Computed values

DFT-r2SCAN predicts that Pd2GaBi in Pmmn has a reflectivity at 450 nm of 56 %, a reflectivity at 550 nm of 60 %, a reflectivity at 633 nm of 64 % and a reflectivity at 650 nm of 65 %. r2SCAN+rVV10 predicts that Sn3Te in P4/mmm has a reflectivity at 450 nm of 80 %, a reflectivity at 550 nm of 79 %, a reflectivity at 633 nm of 78 % and a reflectivity at 650 nm of 76 %. DFT-r2SCAN predicts that Sc6P2Se3S in C2/m has a reflectivity at 450 nm of 25 %, a reflectivity at 550 nm of 20 %, a reflectivity at 633 nm of 22 % and a reflectivity at 650 nm of 23 %. DFT-r2SCAN gives Ti3Ru4Si in R-3m a reflectivity at 450 nm of 58 %, a reflectivity at 550 nm of 59 %, a reflectivity at 633 nm of 60 % and a reflectivity at 650 nm of 60 %. DFT-r2SCAN predicts that Hf2Au8Al in Immm has a reflectivity at 450 nm of 53 %, a reflectivity at 550 nm of 57 %, a reflectivity at 633 nm of 55 % and a reflectivity at 650 nm of 56 %. DFT-r2SCAN predicts that BaAg3Ga in Fmm2 has a reflectivity at 450 nm of 59 %, a reflectivity at 550 nm of 62 %, a reflectivity at 633 nm of 65 % and a reflectivity at 650 nm of 66 %. DFT-r2SCAN gives CaLaInSn in Pmmm a reflectivity at 450 nm of 49 %, a reflectivity at 550 nm of 55 %, a reflectivity at 633 nm of 56 % and a reflectivity at 650 nm of 56 %. DFT-r2SCAN gives Y3Rh4In in R-3m a reflectivity at 450 nm of 38 %, a reflectivity at 550 nm of 41 %, a reflectivity at 633 nm of 50 % and a reflectivity at 650 nm of 52 %. r2SCAN+rVV10 predicts that Y4Bi2N in I4/mmm has a reflectivity at 450 nm of 35 %, a reflectivity at 550 nm of 26 %, a reflectivity at 633 nm of 26 % and a reflectivity at 650 nm of 28 %. DFT-r2SCAN predicts that Pd9AgSb2 in P4/mmm has a reflectivity at 450 nm of 62 %, a reflectivity at 550 nm of 65 %, a reflectivity at 633 nm of 65 % and a reflectivity at 650 nm of 65 %. DFT-r2SCAN predicts that Mn3Co2 in R-3m has a reflectivity at 450 nm of 56 %, a reflectivity at 550 nm of 55 %, a reflectivity at 633 nm of 56 % and a reflectivity at 650 nm of 57 %. DFT-r2SCAN predicts that LaIn2Al in P4/mmm has a reflectivity at 450 nm of 72 %, a reflectivity at 550 nm of 74 %, a reflectivity at 633 nm of 74 % and a reflectivity at 650 nm of 73 %. DFT-r2SCAN predicts that Ca2Ni5Zn12 in R-3m has a reflectivity at 450 nm of 56 %, a reflectivity at 550 nm of 58 %, a reflectivity at 633 nm of 63 % and a reflectivity at 650 nm of 63 %. DFT-r2SCAN gives Sr2Ni4InSb3 in P-4m2 a reflectivity at 450 nm of 29 %, a reflectivity at 550 nm of 43 %, a reflectivity at 633 nm of 52 % and a reflectivity at 650 nm of 52 %. r2SCAN+rVV10 gives Y6GaTe5 in C2/m a reflectivity at 450 nm of 24 %, a reflectivity at 550 nm of 31 %, a reflectivity at 633 nm of 30 % and a reflectivity at 650 nm of 30 %. DFT-r2SCAN gives V6AuAl in Pm-3 a reflectivity at 450 nm of 58 %, a reflectivity at 550 nm of 61 %, a reflectivity at 633 nm of 60 % and a reflectivity at 650 nm of 60 %. DFT-r2SCAN predicts that Zr4Ir2N in Fd-3m has a reflectivity at 450 nm of 44 %, a reflectivity at 550 nm of 46 %, a reflectivity at 633 nm of 48 % and a reflectivity at 650 nm of 48 %. DFT-r2SCAN predicts that Sc2Pd5Cu in Pbam has a reflectivity at 450 nm of 69 %, a reflectivity at 550 nm of 61 %, a reflectivity at 633 nm of 56 % and a reflectivity at 650 nm of 56 %. r2SCAN+rVV10 gives Ca8As5S in I-4 a reflectivity at 450 nm of 35 %, a reflectivity at 550 nm of 27 %, a reflectivity at 633 nm of 22 % and a reflectivity at 650 nm of 21 %. DFT-r2SCAN predicts that BaPdInSi2 in I4mm has a reflectivity at 450 nm of 46 %, a reflectivity at 550 nm of 50 %, a reflectivity at 633 nm of 55 % and a reflectivity at 650 nm of 58 %. DFT-r2SCAN gives CaCu4Zn8 in I4/mmm a reflectivity at 450 nm of 66 %, a reflectivity at 550 nm of 73 %, a reflectivity at 633 nm of 77 % and a reflectivity at 650 nm of 78 %. DFT-r2SCAN gives MgHf2Ga2 in P4/mbm a reflectivity at 450 nm of 49 %, a reflectivity at 550 nm of 56 %, a reflectivity at 633 nm of 58 % and a reflectivity at 650 nm of 58 %. r2SCAN+rVV10 gives Sr4AuBi2Sb2 in C2/m a reflectivity at 450 nm of 48 %, a reflectivity at 550 nm of 46 %, a reflectivity at 633 nm of 44 % and a reflectivity at 650 nm of 43 %. DFT-r2SCAN predicts that Sc2InS4 in Fd-3m has a reflectivity at 450 nm of 22 %, a reflectivity at 550 nm of 14 %, a reflectivity at 633 nm of 14 % and a reflectivity at 650 nm of 15 %.